Calculated properties

compound	symmetry	system	method	remark	result
Y3Ru2In	P4/mmm, no. 123	-1% (110) biaxial strain	r2SCAN	-	volume 21.7 Å³ per atom
HfNbPt2Ge2	Pmn21, no. 31	-	r2SCAN	-	density of states within about 0.4 eV of the Fermi level 0.449 states/eV per atom; energy of mixing from HfPtGe and NbPtGe in the Pnma structure 3.198 meV/atom
CdAlSbTe	R3m, no. 160	(11-20) surface plane	r2SCAN	-	surface energy 0.14 J/m²
CsGdZnSe3	Cmcm, no. 63	-	r2SCAN+rVV10	-	electron density of states mass 4.6 m_e; effective density of conduction states at 300 K 2.5e+20 per cm³; distance to the next conduction band of its spin 0.00 eV; hole mass 0.76 m_e; hole density of states mass 1.3 m_e; effective density of valence states at 300 K 3.9e+19 per cm³
Rh2CrGa	I4/mmm, no. 139	-	r2SCAN	metallic, and in good metals electrons carry most of the heat	bulk over shear modulus 2.30; longitudinal sound speed 5.72 km/s; transverse sound speed 3.00 km/s; mean sound speed 3.36 km/s; Debye temperature 419 K; minimum lattice thermal conductivity 1.1 W/(m K)
MgTa5C6	C2/m, no. 12	-	r2SCAN	-	volume 11.1 Å³ per atom
Sc8Ti10N21	C2/m, no. 12	double counting: fixed, bands: r2scan, kelvin: 600	r2SCAN+DMFT at 600 K with a fixed double counting, paramagnetic	-	paramagnet's gap by DMFT 0.0 eV; mass enhancement by DMFT 1.09; electronic heat capacity coefficient γ by DMFT, per formula unit 12.0 mJ/(mol K²); paramagnet's largest lasting local moment along one axis by DMFT 0.07 μB; largest instantaneous local moment along one axis by DMFT 1.34 μB
InSb4F13	I-4, no. 82	-	r2SCAN	-	energy above hull 44 meV/atom; cohesive energy 3.75 eV/atom; density 4.72 g/cm³; formation energy with spin-orbit coupling -2.406 eV/atom
Cs3Sr2Br7	I4/mmm, no. 139	-	r2SCAN+rVV10	-	energy above hull 41 meV/atom; cohesive energy 3.60 eV/atom; density 3.67 g/cm³
Ca5Si2As6	Pbam, no. 55	-	r2SCAN	-	electrons per atom (filled shells, Si 3p) 2.5; electrons per atom (filled shells, As 4s) 1.7; band centre from the valence band top (filled shells, As 4s) -10.49 eV; electrons per atom (filled shells, As 4p) 4.4; band centre from the valence band top (filled shells, As 4p) -2.37 eV
Cs3LaSb2O6	P-3m1, no. 164	-	r2SCAN	-	computed least direct gap 3.42 eV; computed band gap with spin-orbit coupling 3.37 eV
AgAsSe2	R-3m, no. 166	(10-14) surface plane, top layer AgAsSe2, then AgAsSe2, from the bulk band edges	r2SCAN	-	surface electron affinity 4.28 eV